Calculated properties

Compound  Space group  Functional  Result
NbCo₂Rh  P4/mmm  r²SCAN  real part of the dielectric function at 633 nm 13; imaginary dielectric function ε_2(633 nm) 52
low-temperature argyrodite Li₆PS₅I  -  r²SCAN  highest polar longitudinal optical phonon frequency 587 1/cm
ZrSnSi₂CGe₃  Cm  PET-MAD-S 1.6 (machine-learned potential)  frequency of the lowest Γ-point optical mode (negative values denote imaginary frequencies) 61.33 1/cm
LaVB₄  P6/mmm  r²SCAN  formation energy per atom -0.55 eV atom⁻¹